{"compound": "barium manganese phosphide BaMn2P2", "space_group": "I4/mmm", "method": "vdW-DF2", "G_iso [GPa]": 29.5, "aggregate Young's modulus [GPa]": 73.8, "Poisson's ratio (polycrystalline average)": 0.250, "c11 [GPa]": 110, "c12 [GPa]": 14.3, "c13 [GPa]": 28.4}
{"compound": "intermetallic Ta5VPd2", "space_group": "P-4m2", "method": "r2SCAN meta-GGA", "magnetic moment [Bohr magnetons per atom]": 0.10}